Simulation summary

At the MACE-MPA-0 (machine-learned potential) level, Nb2Mo3 [C2/m] shows a cell volume of 166.0 Å³ and a number of formula units Z of 2. At the DFT-LDA level, Cu2O [P42/mnm] shows a cell volume of 63.85 Å³, a number of formula units Z of 2 and a volume per atom of 10.64 Å³. At the r²SCAN+SOC level, B19 VPt shows a cell volume of 55.92 Å³ and a number of atoms in the cell of 4. According to r2SCAN meta-GGA, CsRbLi2SnO4 [P-1] has a cell volume (Z = 2) of 307.4 Å³. At the r²SCAN+rVV10 level, C13H10N2O3 [P-1] shows a cell volume (56 atoms) of 514.6 Å³. At the rVV10 level, ZrSi3C2Ge2 [P3m1] shows a cell volume of 125.2 Å³ and a number of atoms in the cell of 8. According to AM05, Fe2As [P4/nmm] has a cell volume of 72.54 Å³ and a number of atoms in the cell of 6. According to OFR2, TaSn2 [Fddd] has a cell volume (Z = 16) of 1055 Å³.